We ran r²SCAN on LiSiON [#45] and found that its unit-cell volume is 315.5 Å³ and its number of atoms in the cell is 32. We ran r2SCAN+rVV10 on Sc3LuN4 [#215] and found that its unit-cell volume (8 atoms) is 120.0 Å³. When Al3Sc9SO2 [#164] is calculated with vdW-DF3-opt1, the unit-cell volume is 267.3 Å³, the number of formula units Z is 1 and the volume per atom is 17.82 Å³. When AlInNaK [#119] is calculated with PET-MAD-S 1.6 (machine-learned potential), the unit-cell volume is 208.7 Å³, the number of formula units Z is 2 and the volume per atom is 26.09 Å³. We ran GGA-PBEsol on FePdNi [Imm2] and found that its unit-cell volume is 73.39 Å³ and its number of atoms in the cell is 6. When CuNi3Co2 [#8] is calculated with EAM (force field), the unit-cell volume is 134.2 Å³ and the number of formula units Z is 2. When BiTeF [#186] is calculated with rev-vdW-DF2, the unit-cell volume is 162.9 Å³ and the number of atoms in the cell is 6. When CdZnPt2F12 [P-1] is calculated with GGA-PBE, the unit-cell volume (16 atoms) is 226.5 Å³. When lacunar spinel Nb4GaS8 is calculated with r²SCAN, the unit-cell volume is 1011 Å³ and the number of atoms in the cell is 52. When LaS2 [#129] is calculated with PET-OMat-S (machine-learned potential), the unit-cell volume is 135.8 Å³ and the number of atoms in the cell is 6. When MgHfB3 [R-3m] is calculated with r²SCAN, the unit-cell volume (hexagonal axes, Z = 6) is 331.2 Å³ and the volume per atom is 11.04 Å³. We ran r²SCAN on CuAg3S2 [#88] and found that its unit-cell volume is 923.0 Å³ and its number of atoms in the cell is 48. When Rh2FeCr [#139] is calculated with SevenNet-0 (machine-learned potential), the unit-cell volume is 422.6 Å³ and the number of formula units Z is 8. When Ga2Cu2TeS3 [#5] is calculated with r2SCAN+rVV10, the unit-cell volume is 324.8 Å³ and the number of formula units Z is 2. We ran r²SCAN on Ga2TeSe [P4mm] and found that its unit-cell volume is 95.62 Å³, its number of formula units Z is 1 and its volume per atom is 23.90 Å³. When Ag4V2O7 [Pbca] is calculated with revPBE (remark: it relaxed far from the starting structure), the unit-cell volume is 4123 Å³ and the number of formula units Z is 16.